TaMnFeGa in F-43m by r2SCAN -> n(Ta 5d) per atom summed over filled states 4.2, centre of gravity of the occupied Ta 5d states with respect to the Fermi energy -2.70 eV, n(Mn 3d) per atom summed over filled states 5.7, centre of gravity of the occupied Mn 3d states with respect to the Fermi energy -2.98 eV, n(Fe 3d) per atom summed over filled states 6.7, centre of gravity of the occupied Fe 3d states with respect to the Fermi energy -2.70 eV